Computed values

| compound | symmetry | system | theory | result |
|---|---|---|---|---|
| C28H26Mn2N4O10 | P-1 | (110) surface, ending in H over MnCH | r2SCAN+rVV10 | mean in-plane tensile surface stress 0.3 N/m |
| CrZnAl2 | I4/mmm | - | r²SCAN | ρλ product along the least favorable axis 18.6 ×10⁻¹⁶ Ω m² |